## YbFe2O4 (R-3m)
r2SCAN+D4 results
site-resolved spin magnetic moment of Yb: 0.74 Bohr magnetons
site-resolved spin magnetic moment of Fe: 3.55 Bohr magnetons
site-resolved spin magnetic moment of O: 0.14 Bohr magnetons